Computed values

trigonal Cs₃FBr₂ (space group No. 164) by r²SCAN (remark: doubtful) => reciprocal of the direction-averaged inverse hole effective mass 2.209 mₑ
orthorhombic ordered Mg₀.₂₅Cd₀.₇₅O (space group No. 65) by r²SCAN => electron band mass 0.20 mₑ
monoclinic Zr₅O₂N₅ (space group No. 12), (203̄) slab by r²SCAN => surface formation energy 1.56 J/m2
tetragonal barium peroxide by revPBE+D3 => ΔEf -1.92 eV per atom [observed: formation enthalpy -144.22 kcal/mol]
orthorhombic Mn₃Fe₄Co (space group No. 25) by r²SCAN (remark: doubtful: the cell isn't fully relaxed) => ΔEf 0.08 eV per atom
defect chalcopyrite cadmium thiogallate by r²SCAN => magnetic moment per atom 0.00 μB per atom
RbAg2TaSe4 (space group I222) by DD-RSH-CAM with spin-orbit coupling => computed excess of the smallest direct bandgap over the fundamental bandgap at the DD-RSH-CAM level 0.00 eV
orthorhombic ZWP (space group No. 60), aluminum-on-zirconium substitution (Al_Zr) by r2SCAN with HSE06 band edges (remark: further charges may be stable) => unpaired electron number in the q = 0 state 1, unpaired electron number in the q = -1 state 0.00
GaBN2 (space group P3m1) by HSEsol => computed minimum direct band gap 4.733 eV, reciprocal of the direction-averaged inverse hole effective mass 0.690 mₑ
trigonal Ba₃MnFe₂O₈ (space group No. 164) by r2SCAN+U => convex hull distance ΔE_hull 81 meV atom⁻¹, D_calc 5.65 g/cc
PuSi (space group Pnma) by r²SCAN => single-crystal elastic constant C11 124 GPa, single-crystal elastic constant C12 52.6 GPa, single-crystal elastic constant C13 47.1 GPa, single-crystal elastic constant C22 156 GPa, single-crystal elastic constant C23 39.9 GPa, single-crystal elastic constant C33 150 GPa
monoclinic potassium hexafluoroyttrate (space group No. 14) by rev-vdW-DF2 => ΔEf -3.46 eV per atom
Ba3Al10GeO20 (space group C2/m), at 600 K by r²SCAN => 100 × F_cubic/F_harmonic at classical thermal displacements 19, four-phonon share of heat-carrying phonon scattering in per cent 11, wave-like tunneling share of κL in percent 30
orthorhombic iron disilicide by PBE0 => computed lowest direct bandgap 2.44 eV [observed: smallest direct gap 0.89 eV (β, 85 K, optical measurements)]
orthorhombic MnFeO(BO₃) (space group No. 62), (010) slab, terminated by half a plane of MnFeO(BO3) over MnFeO(BO3) by r2SCAN+U => energy of the lowest unoccupied surface state below the CBM 0.47 eV, average surface stress (fxx + fyy)/2 (positive in tension) 1.9 N/m
C18H10F4 (space group P-1) by r2SCAN + spin-orbit coupling => valence-band spin splitting Δv 0.00 meV, linear spin-splitting coefficient for holes 0.00 eV Å, CB spin splitting 0.00 meV, coefficient α of the linear-in-k spin splitting in the conduction band 0.00 eV Å
rhombohedral CdGaPS (space group No. 160), oxygen-on-phosphorus substitution (O_P), Δμ at the growth limit of lowest defect ΔHf by r2SCAN with HSE06 band edges => defect formation energy E^f for a mid-gap Fermi level 1.96 eV
tetragonal Fe₄Rh (space group No. 87) by r²SCAN => bulk elastic modulus 192 GPa
trigonal FrU(PO₄)₂ (space group No. 164) by r2SCAN+U => ab-plane effective electron mass 2.7 mₑ
orthorhombic Ca₃AlSb₃ (space group No. 62) by r2SCAN+rVV10 => ΔEf -1.02 eV per atom
Sc4GeS2 (space group P21/m) by r²SCAN => unit cell dimension a 3.734 Å, lattice constant b 12.18 Å, c-axis lattice parameter 6.264 Å
Fe5SiB2 (space group I4/mcm) by GGA-PBEsol => electron-phonon coupling strength in the minority spin channel 0.83, λtr (minority spin) 0.86
Tl3OsBr2Cl6 (space group C2/m) by r2SCAN+rVV10 => electron occupation of the 6s subshell per thallium atom 1.9, occupied Tl 6s band center relative to the valence band maximum -3.62 eV, electron occupation of the 6p subshell per thallium atom 0.8, electron occupation of the 5d subshell per osmium atom 5.9, occupied Os 5d band center relative to the valence band maximum -4.21 eV, electron occupation of the 4p subshell per bromine atom 5.4
monoclinic HfS₃ (001) with a δ-Ni₂Si (001) overlayer by r2SCAN+rVV10 (remark: this method failed a lab check: work of separation) => work of separation W_sep 1.44 J/m2
tetragonal Mg₂Cu₂SnGe (space group No. 115) by r²SCAN => D_calc 5.55 g/cc, E_hull (compound itself excluded from the hull) 47 meV atom⁻¹, atomisation energy per atom 3.21 eV per atom, total DOS at the Fermi energy 0.34 per eV per atom
tetragonal CsRa₂Nb₃O₁₀ (space group No. 123) by r²SCAN => electron DOS effective mass 0.86 mₑ, effective density of states in the conduction band at 300 K 2e+19 per cm³, CB1–CB2 separation 0.28 eV, hole mass 2.7 mₑ, hole DOS mass mdh 5.2 mₑ, effective density of states for holes at T = 300 K 3e+20 per cm³
P63/mmc MoS2(0001) on R-3c RhF3(01-12) by r2SCAN+rVV10 => work of separation W_sep 0.326 J/m2, shortest film–substrate distance 2.72 Å, potential step due to the interface dipole -1.92 eV
K3Ho3US8 (space group R-3m) by r2SCAN+rVV10 => μ_net without 4f moments 0.00 μB per formula unit
triclinic Ba₂Cu₂GaF₁₂ (space group No. 2) by r²SCAN => single-crystal elastic constant C11 98.4 GPa, single-crystal elastic constant C12 53.4 GPa, single-crystal elastic constant C13 47.8 GPa, single-crystal elastic constant C22 116 GPa, single-crystal elastic constant C23 49.7 GPa, single-crystal elastic constant C33 85.7 GPa
aluminum, manganese dissolved at low concentration by r²SCAN (remark: it replaces Al) => solution energy referenced to the solute's elemental chemical potential -0.62 eV, solution energy referenced to the solute chemical potential at saturation 0.31 eV, relaxation volume ΔV_rel -4.0 Å³ per solute atom, magnetic moment of the solute atom 3.4 μ_B
tetragonal Fe₂PdAl₃ (space group No. 123) by r²SCAN => ΔEf -0.42 eV per atom
orthorhombic SrPdZn₂Ge (space group No. 44) by r²SCAN => unscreened plasma energy of the conduction electrons 4.90 eV, minimum unscreened plasma energy over polarizations 4.43 eV, lowest bulk plasmon energy 12.81 eV, −ε′/ε″ (633 nm) 0.15, solar energy absorption of an opaque layer 41 %, luminous transmittance T_lum for a 10 nm thin film 26 %